Within r²SCAN+U+rVV10, triclinic Mn(CO3)(O2) (#1) is found to have a longitudinal sound speed of 4.18 km/s, a transverse sound speed of 2.36 km/s, a mean sound speed of 2.62 km/s, a Debye temperature of 339 K and a minimum lattice thermal conductivity of 0.93 W/(m K).